Computed values

r2SCAN predicts that NiAs-type CrSb (P6_3/mmc) has a magnetic moment of 0.00 μB per atom.

r2SCAN predicts that CuLaO3 (Pbcm) has a bulk over shear modulus of 2.33, a longitudinal sound speed of 5.79 km/s, a transverse sound speed of 3.02 km/s, a mean sound speed of 3.38 km/s, a Debye temperature of 419 K and a minimum lattice thermal conductivity of 1.1 W/(m K).

r2SCAN+U+rVV10 predicts that α-O5SV (at 300 K) has a frequency below which heat is carried (50%) of 98 cm-1 and a frequency below which heat is carried (90%) of 228 cm-1.

r2SCAN + SOC gives Cu2LaO2Te2Y (P4mm) a undoped Seebeck coefficient (a, 900 K) of 384 μV/K and a undoped Seebeck coefficient (c, 900 K) of -724 μV/K.